formula; space group; functional; bulk modulus [GPa]
CaGd₂O₄; Pnma, orthorhombic; r2SCAN; 97
Tl3Cu3Ta2S8; C2; r²SCAN+rVV10; 26
Fe₄Co₃; R-3m, rhombohedral; MEAM (force field); 207
Mg₃BiI₃; Pm, monoclinic; PET-OMat-S (machine-learned potential); 11
CdAl₄As₄S; Cm, monoclinic; r²SCAN+rVV10; 74
La₃Rh₂PdIn₃; P-62m, hexagonal; r2SCAN; 88
Sc₂SbS; P-6m2, hexagonal; LDA; 89
Rb₂KCrI₆; P-3m1, trigonal; SevenNet-l3i5 (machine-learned potential); 5
Cd2GeSiP4; I-4; r2SCAN; 78
SrY₂O₄; Fd-3m, cubic; r2SCAN; 117
LaYCuGe; Amm2, orthorhombic; PET-MAD-S 1.6 (machine-learned potential); 60
Tb₄PtGa₁₂; Im-3m, cubic; r2SCAN; 90
SrCuAl; C2/m, monoclinic; r2SCAN; 36
Ag₂TeO₅; Cc, monoclinic; r2SCAN; 90
moncheite (PtTe₂); -; r²SCAN+rVV10; 57
Mg₈CoPd₄₀Sb₇; I4/mmm, tetragonal; r2SCAN; 139
SrNi₂Si₂; Cmcm, orthorhombic; r2SCAN; 70
Hf₈Ti₈C₇N₈; R-3m, rhombohedral; PBEsol; 252
ScZn11Ga; C2/m; r2SCAN; 94
MnFe₂Pt; I4/mmm, tetragonal; r2SCAN; 160
ScRhSi; P-62m, hexagonal; r2SCAN; 163
Zr₂CrSi₂; C2/m, monoclinic; r2SCAN; 138
half-Heusler NbIrGe; -; PBE0+SOC; 215
CrTeBr; I4₁md, tetragonal; r²SCAN+rVV10; 34
AlHfF₇; P2₁/c, monoclinic; r2SCAN; 107
ThCr2Si2-type LaCo2P2; I4/mmm; r2SCAN; 123
CsBa2SnS4Cl; P21/c; r²SCAN+rVV10; 33
GdFe₃(BO₃)₄; R32, rhombohedral; r²SCAN0; 195
Fe₆AlB₂; Immm, orthorhombic; r2SCAN; 181
YCoRuB₂; I-4m2, tetragonal; r2SCAN; 134
Zr₂CAs; P6₃/mmc, hexagonal; r2SCAN; 170
Hf₂ZrZn₃; P4/mmm, tetragonal; r2SCAN; 122